At the r2SCAN0 level, InGa2Al3As4BiSb [Cm] shows a unit-cell volume of 616.6 Å³ and a number of formula units Z of 2.

At the rev-vdW-DF2 level, ThSe2 (thorium diselenide) [No. 38] shows a unit-cell volume of 762.9 Å³ and a number of atoms in the cell of 30.